Computed values

crystal; symmetry; measured; method; vib. entropy (50 K) [J/(mol K)]; vib. entropy (100 K) [J/(mol K)]; vib. entropy (200 K) [J/(mol K)]; vib. entropy (298 K) [J/(mol K)]; vib. entropy (600 K) [J/(mol K)]; vib. entropy (1000 K) [J/(mol K)]
Ag2CdSnS4; I-42m, no. 121; Ag2CdSnS4 (phase not stated): standard entropy 294.4 J/(mol K) (298 K); r2SCAN+rVV10; 68.0; 136.8; 239.2; 310.4; 444.8; 544.8
LiMoO2; R-3m, no. 166; -; r2SCAN+U; 3.6; 15.6; 46.4; 74.4; 135.2; 184.4
DyMoO4F; P2_1/c, no. 14; -; r2SCAN; 12.6; 43.4; 104.3; 153.3; 256.9; 341.6
HfZrRh2Sb2; R3m, no. 160; -; r2SCAN; 16.2; 64.2; 145.8; 201.0; 303.0; 378.6
CsAlF4·2H2O; C2/c, no. 15; -; r2SCAN; 28; 72; 151; 216; 361; 487
FeGaIrO6; P-31c, no. 163; -; r2SCAN+U; 7.2; 32.4; 96.3; 155.7; 288.0; 396.9
Li4SrN2; I41/amd; -; r2SCAN; 7.0; 26.6; 79.1; 126.7; 231.7; 316.4
BaGaAlSe4; P4/nbm, no. 125; -; r2SCAN+rVV10; 39.2; 101.5; 195.3; 258.3; 375.9; 464.1
K3Mo2O7Br; P6_3/mmc, no. 194; -; r2SCAN; 69; 168; 312; 411; 610; 767
Mg2SeBr2; R-3m; -; r2SCAN+rVV10; 19.5; 62.0; 130.0; 176.0; 260.5; 323.5
Ni2PtSi4; R-3m, no. 166; -; r2SCAN; 14.7; 48.3; 120.4; 177.8; 291.2; 378.0
Ag3CuS2; I4_1/a, no. 88; -; r2SCAN; 69.0; 132.6; 216.6; 271.8; 373.2; 449.4